Calculated properties

compound; space group; theory; DOS(EF) [per eV per atom]
Mg5Pd2ZnIn2; P4/mbm; DFT (r2SCAN); 0.30
Mn2Rh9Zn; P4/mmm; DFT (r2SCAN); 1.04
ZrCoCuAl; F-43m; DFT (r2SCAN); 0.31
CrPd3Au2; Cmmm; DFT (r2SCAN); 0.78